{"formula": "Pt₄Ni₂CuAgAl₈", "sg": "#44", "xc": "PBE", "unit cell volume (Z = 2) [Å³]": 452.4}